Simulation summary

formula; case; functional; binding energy of the lowest direct exciton [eV]; energy of the lowest bright exciton [eV]; refractive index at 589 nm with excitons
CF4 phase II; external pressure of 4 GPa; HSE06+BSE; 3.380; 10.15; 1.402